Calculated properties

| compound | symmetry | method | result |
|---|---|---|---|
| scandium arsenate | I4₁/a | MACE-MPA-0 (machine-learned potential) | volume of the unit cell (24 atoms) 259.5 Å³ |
| KTlCrCl₄ | P2₁ | r2SCAN+rVV10 | cell volume V 380.1 Å³; number of formula units Z 2 |
| LaRu₄Sb₁₂ | Im3̄ | vdW-DF-cx | unit-cell volume 802.1 Å³; number of atoms in the cell 34 |
| NbWAl | Imma | PBEsol | unit cell volume 195.4 Å³; number of formula units Z 4; volume per atom 16.28 Å³ |
| Ca₂AgAu₃In₂ | P4̄m2 | PBEsol | conventional cell volume (8 atoms) 165.1 Å³ |
| AlSnCu | Ima2 | r2SCAN+SOC | unit cell volume (Z = 4) 207.0 Å³; volume per atom 17.25 Å³ |
| CuScS₂ | P3m1 | PBE | volume of the conventional unit cell (4 atoms) 73.44 Å³; volume per atom 18.36 Å³ |
| ScCr₆Si₆ | P6/mmm | r2SCAN | unit cell volume 166.7 Å³; number of formula units Z 1; volume per atom 12.82 Å³ |